Simulation summary

1. SnGaNaP2 in P63mc, temperature: 300: Boltzmann equation in PET-MAD, on a structure that the potential relaxed and DFT didn't off-diagonal share of the lattice thermal conductivity at 300 K in an MLIP-based BTE calculation 1.22 %, MLIP-BTE ratio of four-phonon to total scattering for heat-conducting modes at T = 300 K 11.6 %, phonon mean free path at 50% cumulative lattice thermal conductivity at 300 K (BTE, machine-learning potential) 32.4 nm, lattice contribution to the a-axis thermal conductivity at 300 K (MLFF + BTE) 8.14 W/(m·K), lattice contribution to the thermal conductivity along b at 300 K (Boltzmann transport, ML interatomic potential) 8.14 W/(m·K), c-axis lattice thermal conductivity at 300 K from the Boltzmann transport equation with a machine-learned potential 1.58 W/(m·K)